Computed values

BeTe (F-43m) by AFQMC -> volume of the unit cell (Z = 4) 178.4 Å³
CrSnTe3 (P2_1/m) by r2SCAN+rVV10 -> volume of the unit cell 290.4 Å³, number of formula units Z 2
NaSnF2I (P21/m) by r²SCAN -> volume of the unit cell 231.0 Å³, number of formula units Z 2
La2PdCu3Zn4 (P-4m2) by r²SCAN -> volume of the unit cell 184.4 Å³, number of formula units Z 1
Al5PAs4 (I-4) by MACE-MPA-0 (machine-learned potential) -> volume of the unit cell 456.1 Å³, number of formula units Z 2
Na2CrMnAs2 (Pccm) by r²SCAN -> volume of the unit cell (12 atoms) 240.7 Å³, volume per atom 20.06 Å³
Cs2VSe3 (C2/m) by r²SCAN -> volume of the unit cell 913.4 Å³, number of atoms in the cell 24
ZrTi2Re8Al (P3m1) by r²SCAN -> volume of the unit cell 196.0 Å³, number of formula units Z 1
YIr4B4 (P42/n) by r²SCAN -> volume of the unit cell 229.0 Å³, number of atoms in the cell 18
ordered Ge0.75Si0.25O2 (Cmmm) by HSEsol -> volume of the unit cell 208.8 Å³, number of atoms in the cell 24
FeNiZn4Cd2 (P4/mmm) by PET-OMat-S (machine-learned potential) -> volume of the unit cell (Z = 1) 121.4 Å³, volume per atom 15.17 Å³
La2Ni2Pt5In (P4/mbm) by r²SCAN -> volume of the unit cell 357.0 Å³, number of formula units Z 2
ZrTiGeSi3 (C2) by PET-MAD-S 1.6 (machine-learned potential) -> volume of the unit cell 189.6 Å³, number of formula units Z 2
SnSi4Ge5 (R3m) by HSE -> volume of the unit cell (hexagonal axes, 30 atoms) 682.3 Å³, volume per atom 22.74 Å³
Mn2CoRh5Al8 (I4/mmm) by GGA-PBEsol -> volume of the unit cell (Z = 2) 407.3 Å³
Ga3PAsSb (P3m1) by PET-MAD-S 1.6 (machine-learned potential) -> volume of the unit cell (6 atoms) 143.3 Å³
Nb2SeS2 (C222_1) by r2SCAN+rVV10 -> volume of the unit cell (40 atoms) 764.0 Å³, volume per atom 19.10 Å³
Ir8Ge (I4/mmm) by GGA-PBEsol -> volume of the unit cell (Z = 2) 255.1 Å³, volume per atom 14.17 Å³
ZrTaC (P2/m) by PET-MAD-S 1.6 (machine-learned potential) -> volume of the unit cell (Z = 2) 92.39 Å³
CoPt (P-3m1) by r²SCAN -> volume of the unit cell 53.78 Å³, number of formula units Z 2
LiIn7 (P-6m2) by GGA-PBEsol -> volume of the unit cell 195.4 Å³, number of formula units Z 1
Ba2CuZn2P3 (P6_3/mmc) by r²SCAN -> volume of the unit cell (Z = 2) 361.1 Å³
Zn8SeTe7 (Pmm2) by LDA -> volume of the unit cell 435.4 Å³, number of formula units Z 1
ZrIn3 (I4/mmm) by GGA-PBEsol -> volume of the unit cell 174.2 Å³, number of atoms in the cell 8
In3N2As (Cm) by GGA-PBEsol -> volume of the unit cell 226.7 Å³, number of formula units Z 2
MgLa2SiS6 (R-3) by r²SCAN -> volume of the unit cell (hexagonal axes) 624.5 Å³, number of atoms in the cell 30
BiScTe3 (R3m) by HSE -> volume of the unit cell (hexagonal axes, 15 atoms) 494.3 Å³
KCrF3 (C2/m) by GGA-PBE -> volume of the unit cell 304.8 Å³, number of atoms in the cell 20, volume per atom 15.24 Å³
Mg3Al2Si3O12 garnet by r²SCAN -> volume of the unit cell 1501 Å³, number of atoms in the cell 160
Mg2ZnO3 (P-3m1) by r²SCAN -> volume of the unit cell (6 atoms) 56.64 Å³
RbKAuBr4 (Pmmm) by WC -> volume of the unit cell (7 atoms) 247.0 Å³
Na2TaSBr5 (I4mm) by PET-OMat-S+D3(BJ) (machine-learned potential) -> volume of the unit cell (Z = 2) 531.7 Å³